[HSE06 hybrid DFT] La3P2N (space group Pnma): cell volume V (24 atoms) = 620.6 Å³
[PET-OMAD-S (machine-learned potential)] InGa5BAs7 (space group R3m): cell volume V (hexagonal axes) = 929.5 Å³, number of formula units Z = 3
[r2SCAN meta-GGA] Al2Ge (space group I4/mmm): cell volume V (Z = 2) = 100.8 Å³, volume per atom = 16.80 Å³
[TPSS] L12 Ni3Mn: cell volume V = 43.89 Å³, number of formula units Z = 1, volume per atom = 10.97 Å³
[r²SCAN+rVV10] Ho3SnSe2 (space group P-3m1): cell volume V = 150.8 Å³, number of atoms in the cell = 6
[DFT (PBE)] CoAg2Cu (space group P-6m2): cell volume V (Z = 1) = 59.25 Å³
[r2SCAN meta-GGA] BaSr3Pt5 (space group Pbcm): cell volume V = 1850 Å³, number of formula units Z = 8
[DFT (PBEsol)] YAlN2 (space group P3m1): cell volume V (Z = 1) = 56.34 Å³